{"compound": "Rb3NbPo4", "space_group": "I-43m", "method": "r2SCAN+rVV10", "unit cell volume [Å³]": 699.7, "number of atoms in the cell": 16}
{"compound": "YPd4Ag", "space_group": "F-43m", "method": "vdW-DF3-opt1", "unit-cell volume (24 atoms) [Å³]": 413.8, "volume per atom [Å³]": 17.24}
{"compound": "Sr4GeS5", "space_group": "I4", "method": "PET-OMat-S (machine-learned potential)", "conventional cell volume [Å³]": 538.5, "number of atoms in the cell": 20}
{"compound": "rhombohedral NaAsF6", "space_group": "R-3", "method": "SevenNet-0 (machine-learned potential)", "unit cell volume (hexagonal axes) [Å³]": 356.9, "number of formula units Z": 3}
{"compound": "YPdCd", "space_group": "P-62m", "method": "PBEsol", "volume of the unit cell [Å³]": 187.7, "number of atoms in the cell": 9, "volume per atom [Å³]": 20.86}
{"compound": "calciolangbeinite (K2Ca2(SO4)3)", "space_group": "P212121", "method": "r2SCAN", "volume of the unit cell [Å³]": 1095, "number of atoms in the cell": 76, "volume per atom [Å³]": 14.41}
{"compound": "BaSrP2Se6", "space_group": "P21", "method": "r2SCAN+rVV10", "unit cell volume [Å³]": 554.6, "number of formula units Z": 2, "volume per atom [Å³]": 27.73}
{"compound": "Os2Se5", "space_group": "C2/m", "method": "LDA", "cell volume V [Å³]": 315.8, "number of formula units Z": 2, "volume per atom [Å³]": 22.56}
{"compound": "Rb2BaSnI6", "space_group": "R3", "method": "HSE06", "cell volume (hexagonal axes) [Å³]": 1551, "number of formula units Z": 3, "volume per atom [Å³]": 51.70}
{"compound": "Nd5CdTe4", "space_group": "I4/m", "method": "r2SCAN+rVV10", "cell volume V (Z = 2) [Å³]": 631.4, "volume per atom [Å³]": 31.57}
{"compound": "Sr2Ni4GeP3", "space_group": "Amm2", "method": "MACE-MPA-0 (machine-learned potential)", "volume of the conventional unit cell [Å³]": 330.0, "number of formula units Z": 2}
{"compound": "eta-Ti3N2", "space_group": "R-3m", "method": "LDA", "cell volume V (hexagonal axes, 15 atoms) [Å³]": 160.6}